DFT results

β-Ga2O3(-201) with an ErSb overlayer by r2SCAN => interfacial energy γ -2.99 J/m2
SrCo2In9 in P6/mmm, (10-10) surface, no spin by r2SCAN => surface energy γ 0.76 J/m2
K2MgH4 in I4/mmm, interstitial K by r2SCAN with HSE06 band edges => (0/+) CTL above the VBM 4.15 eV, donor ionization energy (0/+) 0.36 eV
ZrNb2O5 in P-1 by r2SCAN+rVV10 => formation energy per atom -3.01 eV per atom
Ca2Rh5Sn4 in Fmmm, no. 69 by r2SCAN => ρλ figure of merit along the worst transport axis 66.8 ×10⁻¹⁶ Ω m²
cobalt ditelluride (CoTe2) in P-3m1, no. 164 by r2SCAN+rVV10 => ħω_p (intraband, unscreened) 4.64 eV, minimum principal-axis bare plasma energy ħω_p,min 3.41 eV, lowest plasmon energy ħω_pl 19.13 eV, solar absorptivity of the opaque material 44 %, T_vis of a 10 nm film 23 %, width of the photon-energy range with hyperbolic dispersion 0.00 eV
AgPt2Se3 in P-3m1, at 300 K by r2SCAN => median mean free path of heat carriers 17 nm, median phonon group velocity (heat-carrying modes) 1.5 km s⁻¹, median τph (heat carriers) 11 ps
CaYNi2As2 in P6_3/mmc, no. 194, neutral Y_Ca defect, 36-atom supercell, elemental reference states by PET-OMat-S (machine-learned potential) => formation energy E_f -0.61 eV
amorphous Ge0.13Te0.08Se0.53S0.26 by r2SCAN+rVV10 (remark: a learned potential made the glass) => mass density 3.81 g/cc
CuMgZn2Se4 in I-42m, no. 121 by r2SCAN => root mean square atomic displacement (Se, ∥ c, 298 K) 0.109 Å, u_rms of Se perpendicular to c at 298 K 0.111 Å
BaMg11Au in C2/m by r2SCAN => imaginary part of the interband dielectric function at 0.5 eV 139, imaginary part of the interband dielectric function at 0.75 eV 79, imaginary part of the interband dielectric function at 1 eV 45, imaginary part of the interband dielectric function at 1.25 eV 38, imaginary part of the interband dielectric function at 1.5 eV 32, imaginary part of the interband dielectric function at 2 eV 15
Ge4SeTe3 in Pm, neutral Se-on-Te antisite (site 1 of 2), 32-atom cell by GAM => calculated widest DOS gap near the Fermi level EF 0.520 eV, calculated E_LUMO − E_HOMO 0.520 eV
Ge2AsTe6 in C2/c, no. 15, (22-1) surface plane by r2SCAN+rVV10 (remark: perhaps lowered by a distortion) => surface energy γ 0.25 J/m2
ZrMnNiSi2 in I-4m2, no. 119 by r2SCAN => volume scaling exponent of the magnetic moment 1.83, bulk modulus 144 GPa
Sr(PF6)F in P-1, no. 2 by r2SCAN => electron density-of-states effective mass 0.61 m0, Nc at room temperature 1.2e+19 cm⁻³, splitting between the lowest and second-lowest conduction bands 1.54 eV, mh 3.2 m0, mh* (DOS) 11 m0, NV (300 K) 8.9e+20 cm⁻³
potassium hexabromoosmate (K2OsBr6) in I4/mmm, no. 139 by r2SCAN+rVV10 shifted to the HSE06 gap => long-wavelength refractive index 2.10, ε∞ 4.42, index of refraction at 589 nm 2.38, optical birefringence (λ → ∞) 0.138, birefringence at 589 nm 0.300, photon energy at which the direct absorption coefficient reaches 1 μm⁻¹ 2.53 eV